## Co4Ni in Immm, +1.6% biaxial strain in the (100) plane, other dimensions held
PBEsol+DMFT results
linear specific heat coefficient γ: 92.00 mJ/(mol K²)

## Zr4Mn3Rh in P4/mmm
PBEsol+DMFT results
linear specific heat coefficient γ: 59.096 mJ/(mol K²)